Computed values

According to LDA, ordered Zr0.5Ti0.5O2 (P-4m2) has a unit-cell volume (6 atoms) of 60.37 Å³.

According to LDA, In2Te2BrI (Cm) has a unit-cell volume (12 atoms) of 418.7 Å³.

At the r²SCAN level, Na3CrH6 (C2/m) shows a unit-cell volume of 223.3 Å³ and a number of formula units Z of 2.

At the HSE06+D3 level, CF4 (Fdd2) shows a unit-cell volume (Z = 8) of 558.6 Å³.